Computed values

Au2Ca3BaO4Cl2 (Pm)
functional: DFT-HSE06
cell volume: 248.4 Å³
number of formula units Z: 1

wurtzite aluminum phosphide (P6_3mc)
functional: AM05
volume of the unit cell: 82.97 Å³
number of atoms in the cell: 4

ordered Ge0.25Sn0.75 (I-42d)
functional: DFT (LDA)
unit cell volume (16 atoms): 479.7 Å³
volume per atom: 29.98 Å³

Ni8FeY3 (R-3m)
functional: DFT-r2SCAN
unit cell volume (hexagonal axes): 517.3 Å³
number of atoms in the cell: 36
volume per atom: 14.37 Å³